Simulation summary

r2SCAN+rVV10 predicts that Mg3GeI8 (R-3m) has an E_hull of 3 meV atom⁻¹, an E_coh of 2.75 eV/atom, a ρ of 4.62 g cm⁻³ and a DFT+SOC formation energy of -0.973 eV/atom.

r2SCAN gives K3Tb(PO4)2 (P2_1/m) (remark: 4f levels left out) an E_hull of 0.0 meV atom⁻¹ and a ρ of 3.98 g cm⁻³.